Na5PS4Br2 [Amm2] was studied in PBEsol, where its density ρ equals 2.41 g cm⁻³.

Within r²SCAN+U, Fe3CrO6 [R32] is found to have a density ρ of 5.21 g cm⁻³ and an energy relative to the most stable decomposition products of 14 meV atom⁻¹.

LiReMn2H6 [Fm-3m] was studied in r²SCAN+rVV10, where its density ρ equals 6.52 g cm⁻³ and its cohesion energy equals 3.15 eV/atom.

Within PBE, iron(III) oxyfluoride [Pmn21] is found to have a density ρ of 4.51 g cm⁻³, an energy relative to the most stable decomposition products of -10 meV atom⁻¹ and a cohesion energy of 4.76 eV/atom. Experimentally, FeOF (rutile, P42/mnm) has a density of 4.58 g/cm³ (X-ray density, X-ray cell).